With r2SCAN+U, we obtain for Nd2CoMnO6 (P21/c) an isochoric specific heat at 298 K of 0.396 J/(g K).

Calculations on CrPd6Zn5 (Cmmm) with r2SCAN yield a largest spin moment within a sphere of 3.53 μB.

Calculations on ZrTi2Ru (P4/mmm, no. 123) with r2SCAN yield a mean Bader basin volume (Zr) of 21.2 Å³, a mean Bader basin volume (Ti) of 12.6 Å³ and a mean Bader basin volume (Ru) of 22.1 Å³.

Calculations on the (001) surface of PaO(BO3) (Pmma, no. 51) with r2SCAN+rVV10 yield a surface energy of 1.1 J/m².

Calculations on N on Se's site in Cs3B6H12Se4Br (P63mc) (site 6c at 0.23 0.77 0.6, in equilibrium with the phases into which the crystal would decompose) with r2SCAN with HSE06 band edges yield a formation energy with Fermi level at valence band top (charge 0) of 2.25 eV and a formation energy with Fermi level at valence band top (charge -1) of 4.58 eV.

With r2SCAN, we obtain for Ti3Mo13 (Amm2, no. 38) a calculated band gap of 0.0 eV.

Calculations on Sc3AuO (P4/mbm, no. 127) with r2SCAN yield a bulk modulus of 126 GPa.

With PBEsol, we obtain for Fe4MnPd3 (P4/mmm, no. 123) a volume of 13 Å³ per atom.